Simulation summary

## cubic Pt1 S1 Sn1 in P2_13
HSE06 hybrid DFT results
computed bandgap: 1.13 eV

## SrThCl6 in R-3, +2.25% shear strain between [11-20] and [0001]
HSE06 hybrid DFT results
remark: doubtful: the k-points may have missed a band edge, or a crossing of bands
computed bandgap: 6.62 eV

## tetragonal Au2 Ti5 V1 in P-4m2
HSE06 hybrid DFT results
computed bandgap: 0.00 eV

## Pd4Au4Sn in I4/mmm
HSE06 hybrid DFT results
computed bandgap: 0.00 eV